Computed values

r²SCAN predicts that the β-NaFeO2-type CdGeN2 (110) surface (CdN termination above Cd) has an occupied surface-state energy referenced to the valence band top of 0.69 eV and a mean of the two principal surface stresses (tension positive) of 0.8 N/m.

r2SCAN+rVV10 predicts that the (100) surface of Ba2GaSbS5 [Pnma] (ending in S over Sb) has an occupied surface-state energy referenced to the valence band top of 0.16 eV and a mean of the two principal surface stresses (tension positive) of 0.3 N/m.

r²SCAN gives the orthorhombic Ag2SbBS4 (100) surface [Pmn2_1] (a half-occupied layer of Ag termination above S, SbBS2, S, 2 Ag and S) an occupied surface-state energy referenced to the valence band top of 0.19 eV and a mean of the two principal surface stresses (tension positive) of -0.3 N/m.

r2SCAN+U predicts that the (110) surface of monoclinic Na2VO(P2O7) [P2_1/c] (O termination above O and O) has an occupied surface-state energy referenced to the valence band top of 0.90 eV, a depth of empty surface states below the conduction band minimum of 0.29 eV and a mean of the two principal surface stresses (tension positive) of 0.1 N/m.

r²SCAN predicts that the (100) surface of triclinic Pr2SiO4(CN2) [P-1] (N termination above Pr) (remark: 4f levels left out) has an occupied surface-state energy referenced to the valence band top of 0.64 eV, a depth of empty surface states below the conduction band minimum of 0.26 eV and a mean of the two principal surface stresses (tension positive) of 0.3 N/m.

r²SCAN gives the (110) surface of Zn4P6N12Se [I-43m] (ending in half a plane of P over 2 N) an occupied surface-state energy referenced to the valence band top of 1.19 eV, a depth of empty surface states below the conduction band minimum of 2.30 eV and a mean of the two principal surface stresses (tension positive) of 3.9 N/m.

r2SCAN+rVV10 gives the orthorhombic CsAlBr4 (001) surface [Pnma] (Br termination above Br and CsBr2) an occupied surface-state energy referenced to the valence band top of 0.22 eV and a mean of the two principal surface stresses (tension positive) of 0.1 N/m.

r²SCAN predicts that the tetragonal BaSr2AlO4F (112) surface [I4/mcm] (a half-occupied layer of Al2F2 termination above O) has an occupied surface-state energy referenced to the valence band top of 0.12 eV, a depth of empty surface states below the conduction band minimum of 1.41 eV and a mean of the two principal surface stresses (tension positive) of 1.0 N/m.